Calculated properties

Formula; Space group; Theory; HSE06 adsorption energy of H [eV]
(11-23)-oriented Zr3N surface; R-3c; the study of adsorption in HSE06 (starting from r2SCAN's structures); -1.60